{"compound": "Ba2Cu2ZnO2S2", "space_group": "I4/mmm, no. 139", "method": "r²SCAN", "cell volume (Z = 2) [Å³]": 312.3}
{"compound": "Mn2InC2", "space_group": "Cmmm, no. 65", "method": "BEEF-vdW", "remark": "not the ground state", "cell volume (10 atoms) [Å³]": 121.8, "volume per atom [Å³]": 12.18}
{"compound": "Zr6GeTa2O18", "space_group": "C2/c", "method": "r²SCAN", "cell volume [Å³]": 1305, "number of formula units Z": 4}
{"compound": "Zr2RuO6", "space_group": "P21/c", "method": "r²SCAN", "cell volume [Å³]": 207.7, "number of formula units Z": 2}
{"compound": "WIrCoNi", "space_group": "Pmmm, no. 47", "method": "SevenNet-l3i5 (machine-learned potential)", "cell volume [Å³]": 51.91, "number of atoms in the cell": 4, "volume per atom [Å³]": 12.98}
{"compound": "ZrTi3Nb2N6", "space_group": "P4/mmm", "method": "PET-OMat-S (machine-learned potential)", "cell volume [Å³]": 127.1, "number of formula units Z": 1}
{"compound": "CsInSiO4", "space_group": "Imm2", "method": "r²SCAN+rVV10", "cell volume (Z = 4) [Å³]": 511.3}
{"compound": "PbCaRu2O6", "space_group": "I-42m, no. 121", "method": "MACE-MPA-0 (machine-learned potential)", "cell volume [Å³]": 246.9, "number of atoms in the cell": 20}
{"compound": "Fe2Pd3Ni", "space_group": "C2/m, no. 12", "method": "MACE-MPA-0 (machine-learned potential)", "cell volume [Å³]": 166.2, "number of formula units Z": 2, "volume per atom [Å³]": 13.85}
{"compound": "RbF2", "space_group": "I4/mmm", "method": "r²SCAN+D3(BJ)-ATM", "cell volume [Å³]": 110.8, "number of atoms in the cell": 6}
{"compound": "ordered LuTa0.5Nb0.5O4", "space_group": "I-4, no. 82", "method": "GGA-PBEsol", "cell volume (24 atoms) [Å³]": 280.7}
{"compound": "Al2GeTe", "space_group": "I-42d, no. 122", "method": "PET-MAD-S 1.6 (machine-learned potential)", "cell volume (16 atoms) [Å³]": 424.0}
{"compound": "V5RhIn2", "space_group": "P-4m2", "method": "LDA", "cell volume [Å³]": 114.2, "number of formula units Z": 1, "volume per atom [Å³]": 14.28}
{"compound": "W4N3", "space_group": "I4/mmm, no. 139", "method": "MACE-MPA-0 (machine-learned potential)", "cell volume (14 atoms) [Å³]": 154.5}
{"compound": "CsIrAuAs", "space_group": "P4/nmm, no. 129", "method": "r²SCAN", "cell volume (8 atoms) [Å³]": 213.7}
{"compound": "PbAsO2I", "space_group": "Cmcm, no. 63", "method": "GGA-PBEsol", "cell volume [Å³]": 407.5, "number of atoms in the cell": 20}
{"compound": "Sr3N2", "space_group": "Ia-3", "method": "r²SCAN", "cell volume [Å³]": 1842, "number of formula units Z": 16}
{"compound": "rutile-type ZrO2", "space_group": "P42/mnm, no. 136", "method": "PET-OMat-S+D3(BJ) (machine-learned potential)", "cell volume (Z = 2) [Å³]": 77.34}
{"compound": "rhombohedral BaTiO3", "method": "PET-OMAD-S (machine-learned potential)", "cell volume (hexagonal axes) [Å³]": 191.7, "number of formula units Z": 3}
{"compound": "CaZrWO6", "space_group": "P312, no. 149", "method": "GGA-PBEsol", "cell volume (Z = 1) [Å³]": 120.4, "volume per atom [Å³]": 13.38}
{"compound": "C28H16Cu2F8N2O10", "space_group": "P-1, no. 2", "method": "r²SCAN+rVV10", "cell volume (Z = 1) [Å³]": 654.1, "volume per atom [Å³]": 9.910}
{"compound": "Hf5ZrN8", "space_group": "I-4, no. 82", "method": "GGA-PBEsol", "cell volume [Å³]": 427.0, "number of formula units Z": 2, "volume per atom [Å³]": 15.25}
{"compound": "Pd2Pt2Si", "space_group": "Cmmm", "method": "PET-OMat-S (machine-learned potential)", "cell volume (10 atoms) [Å³]": 156.7}
{"compound": "TiZnIn2", "space_group": "P4/mmm, no. 123", "method": "GGA-PBEsol", "cell volume [Å³]": 72.48, "number of atoms in the cell": 4}
{"compound": "In3PAs2", "space_group": "Immm, no. 71", "method": "GGA-PBEsol", "cell volume [Å³]": 262.2, "number of atoms in the cell": 12, "volume per atom [Å³]": 21.85}
{"compound": "Rb2Ga2As2O7", "space_group": "P-3m1, no. 164", "method": "HSE", "cell volume (Z = 1) [Å³]": 240.0, "volume per atom [Å³]": 18.46}
{"compound": "Cs2Sb2Al2O7", "space_group": "P-3m1", "method": "r²SCAN+rVV10", "cell volume [Å³]": 248.5, "number of atoms in the cell": 13}
{"compound": "K2AuInI6", "space_group": "P4/mmm", "method": "SevenNet-0 (machine-learned potential)", "cell volume (Z = 1) [Å³]": 420.5, "volume per atom [Å³]": 42.05}
{"compound": "CaOs2O6", "space_group": "P-31m, no. 162", "method": "r²SCAN", "cell volume [Å³]": 115.9, "number of atoms in the cell": 9}
{"compound": "C13H13Cl4N2OSb", "space_group": "P-1, no. 2", "method": "r²SCAN+rVV10", "cell volume [Å³]": 799.7, "number of atoms in the cell": 68}
{"compound": "Sb2GeS", "space_group": "I-42d, no. 122", "method": "HSE", "cell volume [Å³]": 462.3, "number of formula units Z": 4, "volume per atom [Å³]": 28.90}
{"compound": "beta-Ga2O3", "space_group": "C2/m, no. 12", "method": "r²SCAN+D4", "cell volume (Z = 4) [Å³]": 208.2}